First-principles data

r2SCAN+rVV10 gives AuCN (P6mm, no. 183) an electron effective mass in the ab plane of 0.20 m_e and an electron effective mass m_e* along the c direction of 0.21 m_e.